First-principles data

| compound | space group | theory | avg. NN distance at the W site (6 neighbors) [angstrom] |
|---|---|---|---|
| TaTiVWS₈ | P2/m, monoclinic | r2SCAN+D3(BJ) | 2.418 |